* smithsonite (ZnCO3) (R-3c): PBE volume of the conventional unit cell (hexagonal axes, 30 atoms) 294.1 Å³
* orthorhombic SrO4I2 (No. 68): HSE06+D3 volume of the unit cell 549.6 Å³, number of atoms in the cell 28
* trigonal MoZnInF6 (No. 149): PBEsol unit cell volume (9 atoms) 151.8 Å³
* orthorhombic AgSn4 (No. 68): vdW-DF unit cell volume (20 atoms) 576.9 Å³, volume per atom 28.85 Å³
* tetragonal MnS (No. 119): PBEsol unit cell volume (4 atoms) 77.15 Å³
* monoclinic PbSn4O9 (No. 5): PBEsol cell volume V (Z = 2) 435.8 Å³
* trigonal ordered In0.5Ga0.5P (No. 156): GFN1-xTB (tight binding) conventional cell volume 96.45 Å³, number of atoms in the cell 4
* hexagonal MoSiC2 (No. 186): MACE-MPA-0 (machine-learned potential) volume of the unit cell (Z = 2) 93.10 Å³, volume per atom 11.64 Å³
* orthorhombic CaLaY2Te4 (No. 65): PET-OMat-S (machine-learned potential) volume of the unit cell 497.0 Å³, number of formula units Z 2
* PdCu2Ag6 (Immm): MACE-MPA-0 (machine-learned potential) cell volume V 295.8 Å³, number of formula units Z 2, volume per atom 16.44 Å³
* HfCuIn2 (P4/mmm): r2SCAN conventional cell volume 76.16 Å³, number of formula units Z 1
* tetragonal MgZr3Co2 (No. 123): PBEsol cell volume (Z = 1) 107.7 Å³
* monoclinic K2B2Se7 (No. 15): r2SCAN cell volume (Z = 4) 1183 Å³
* rhombohedral ScBr (No. 166): r2SCAN+rVV10 volume of the unit cell (hexagonal axes, Z = 6) 309.0 Å³
* tetragonal CuHg2GaS4 (No. 82): r2SCAN unit cell volume 351.4 Å³, number of formula units Z 2
* rhombohedral PrCuO2 (No. 166): PBE cell volume (hexagonal axes, Z = 3) 208.2 Å³, volume per atom 17.35 Å³